At the DFT (r2SCAN) level, MnRhP [Pnma] shows a mean Bader basin volume (Mn) of 10.5 Å³, a mean Bader basin volume (Rh) of 15.2 Å³ and a mean Bader basin volume (P) of 14.4 Å³.

According to DFT (r2SCAN), LaCoC₂ [Cc, #9] has a mean Bader basin volume (La) of 19.2 Å³, a mean Bader basin volume (Co) of 13.0 Å³ and a mean Bader basin volume (C) of 10.9 Å³.

At the DFT (r2SCAN) level, La₅Si₂B₈ [P4/mbm, #127] shows a mean Bader basin volume (La) of 21.8 Å³, a mean Bader basin volume (Si) of 28.4 Å³ and a mean Bader basin volume (B) of 10.6 Å³.

According to DFT (r2SCAN), ScZrNiIr [F-43m] has a mean Bader basin volume (Sc) of 10.1 Å³, a mean Bader basin volume (Zr) of 13.4 Å³, a mean Bader basin volume (Ni) of 17.0 Å³ and a mean Bader basin volume (Ir) of 26.4 Å³.

According to r2SCAN+rVV10, Ba₂IrSi [R3m, #160] has a mean Bader basin volume (Ba) of 44.8 Å³, a mean Bader basin volume (Ir) of 30.1 Å³ and a mean Bader basin volume (Si) of 18.3 Å³.

According to DFT (r2SCAN), Fe6NiIr [Cmmm] has a mean Bader basin volume (Fe) of 11.1 Å³, a mean Bader basin volume (Ni) of 12.3 Å³ and a mean Bader basin volume (Ir) of 18.5 Å³.

At the DFT (r2SCAN) level, La₃Ni₃Ir [Cmcm, #63] shows a mean Bader basin volume (La) of 22.5 Å³, a mean Bader basin volume (Ni) of 17.5 Å³ and a mean Bader basin volume (Ir) of 24.6 Å³.

At the r2SCAN+U level, CaFe2O4-type CaCo₂O₄ shows a mean Bader basin volume (Ca) of 10.0 Å³, a mean Bader basin volume (Co) of 7.4 Å³ and a mean Bader basin volume (O) of 10.1 Å³.